Simulation summary

C₆H₂₂N₂O₆P₂ (#14)
functional: r2SCAN+rVV10
electron effective mass: 2.50 electron masses